Calculated properties

RuAsTe [P2$_{1}$/c, no. 14], iodine replacing tellurium, at the chemical potential limit most favorable to the defect by r²SCAN with HSE06 band edges (remark: further charges may be stable) -> ΔE$_{f}$(q = +1) with the Fermi energy at the VBM 0.46 eV, ΔE$_{f}$(q = 0) with the Fermi energy at the VBM 2.08 eV
Ti$_{2}$Mn$_{4}$Ga$_{3}$ [C2/m, no. 12] by r2SCAN meta-GGA -> stiffness coefficient c$_{44}$ 101 GPa, stiffness coefficient c$_{55}$ 64.6 GPa, stiffness coefficient c$_{66}$ 84.9 GPa, stiffness coefficient c$_{15}$ -1.2 GPa, stiffness coefficient c$_{25}$ 18.6 GPa, stiffness coefficient c$_{35}$ -7.1 GPa
La2ThSe5 [Pnma] by r²SCAN+rVV10 -> m$_{e}$* 0.80 m0
CaZnSn [P6$_{3}$/mmc, no. 194], holes in the valence band by r²SCAN with spin–orbit coupling (remark: The undoped crystal's own electrons and holes change the coefficient by 10 μV/K or more up to 10²⁰ per cm³ at 300 K, up to 10²⁰ at 600 K and up to 10²⁰ at 900 K, and the second set's often at heavier doping and lower temperature too. Those values, of which some even have their sign reversed, hang on the overlap, and on giving electrons and holes the same relaxation time. r2SCAN can close a real gap. HSE06 gives these bands no gap) -> S at carrier concentration 1e+18 cm⁻³ and T = 300 K -32 uV/K, S at carrier concentration 1e+19 cm⁻³ and T = 300 K -31 uV/K, S at carrier concentration 1e+20 cm⁻³ and T = 300 K -25 uV/K, S at carrier concentration 1e+21 cm⁻³ and T = 300 K 27 uV/K
Fe$_{4}$Pd$_{15}$Zn [P4/mmm, no. 123] by r2SCAN meta-GGA -> ⟨q$_{Bader}$⟩(Fe) 0.85 e, ⟨q$_{Bader}$⟩(Pd) -0.26 e, ⟨q$_{Bader}$⟩(Zn) 0.55 e
KMnTc$_{2}$O$_{8}$ [P$\bar{3}$m1, no. 164] by r2SCAN meta-GGA -> avg. Bader vol. (K) 19.4 Å^3, avg. Bader vol. (Mn) 9.0 Å^3, avg. Bader vol. (Tc) 11.8 Å^3, avg. Bader vol. (O) 17.7 Å^3
Li$_{4}$AuNI$_{2}$ [Immm, no. 71] by DD-r²SCANH -> calculated electronic band gap 2.72 eV
ScZr$_{2}$TiBi$_{2}$ [I4mm, no. 107] by r2SCAN meta-GGA -> B$_{0}$ 72 GPa
Ba$_{6}$Mo$_{5}$O$_{20}$(AsO$_{4}$) [P$\bar{1}$, no. 2] by HSE06 hybrid DFT -> calculated electronic band gap 1.73 eV
B19 VPt, P = 2.5 GPa by WC -> electronic density of states near the Fermi level (within about 0.2 eV) 0.977 states/eV per atom, average band velocity magnitude at E$_{F}$ 3.163 10⁵ m/s
AuIr$_{5}$S$_{8}$ [F$\bar{4}$3m, no. 216] by r2SCAN meta-GGA -> net spin moment μ$_{S}$ from a spin-orbit calculation 1.73 μB per formula unit
Hg$_{4}$Be$_{3}$Se$_{2}$Te$_{5}$ [R3m, no. 160] by PET-OMat-S (machine-learned potential) -> elastic stiffness coefficient c$_{44}$ 18.32 GPa, Hill-averaged Poisson ratio 0.331, longitudinal sound speed in the polycrystalline material 3.036 km/s, transverse wave speed c$_{T}$ in a polycrystalline solid 1.527 km/s, Θ$_{D}$ (elastic) 166.3 K
Sc$_{6}$NpO$_{12}$ [R$\bar{3}$, no. 148] by r2SCAN meta-GGA -> E$_{f}$ -3.69 eV/atom
CdZnI$_{3}$Br [P1, no. 1] by MACE-MPA-0+D3(BJ) (machine-learned potential) -> average volume per atom 38.3 Å3/atom
K$_{2}$InBiO [P2$_{1}$/m, no. 11] by r²SCAN+rVV10 -> ⟨q$_{Bader}$⟩(K) 0.79 e, ⟨q$_{Bader}$⟩(In) 0.70 e, ⟨q$_{Bader}$⟩(Bi) -0.92 e, ⟨q$_{Bader}$⟩(O) -1.36 e
delafossite AgRhO2 [R-3m] by r2SCAN meta-GGA -> ⟨q$_{Bader}$⟩(Ag) 0.51 e, ⟨q$_{Bader}$⟩(Rh) 1.38 e, ⟨q$_{Bader}$⟩(O) -0.94 e
LiTaN$_{2}$ [R$\bar{3}$m, no. 166] by SevenNet-0 (machine-learned potential) -> lowest optical phonon frequency at Γ (imaginary shown as negative) -121.4 1/cm
cubic SrTl (111) grown on hexagonal AgCoO$_{2}$ (0001) by r²SCAN+rVV10 -> shortest interatomic distance across the interface 2.39 Å, interface dipole barrier -1.11 eV
MnSn$_{2}$SbSe$_{5}$ [Cmc2$_{1}$, no. 36] by r²SCAN+rVV10 -> hole effective mass along the a axis 1.9 m0, hole eff. mass (c direction) 1.9 m0, m$_{h}$* (∥ b) 4.5 m0
BaIr$_{2}$Tl$_{5}$ [Immm, no. 71], P = 3 GPa by vdW-DF2 -> electronic density of states near the Fermi level (within about 0.2 eV) 0.461 states/eV per atom
KTiS$_{2}$ [R3m, no. 160] by r2SCAN meta-GGA -> ω$_{p}$ 1.45 eV, rms Fermi velocity ⟨v_F²⟩^(1/2) 2.44 ×10⁵ m/s, ρ$_{0λ}$ product 58.9 ×10⁻¹⁶ Ω m², minimum plasma energy ħω_p 0.21 eV, highest plasma frequency ω$_{p}$ in any direction 1.77 eV, best-axis ρλ 39.7 ×10⁻¹⁶ Ω m²
Li$_{4}$HgCdSn$_{2}$S$_{8}$ [P1, no. 1] by r²SCAN+rVV10 -> shear modulus 13 GPa, Young's modulus 34 GPa
MgZnTe$_{2}$ [I$\bar{4}$2d, no. 122], vanadium replacing magnesium by r²SCAN+rVV10 with HSE06 band edges -> luminescence band width at 300 K for capture of an electron by the defect with charge +1 0.29 eV
CaCrO$_{4}$ [I4$_{1}$/amd, no. 141] by r²SCAN+U -> shear modulus 31 GPa, Young's modulus 83 GPa